First-principles data

C4 Ta3 Ti1 (Cmmm)
functional: PET-MAD-S 1.6 (machine-learned potential)
unit cell volume: 173.9 Å³
number of formula units Z: 2
volume per atom: 10.87 Å³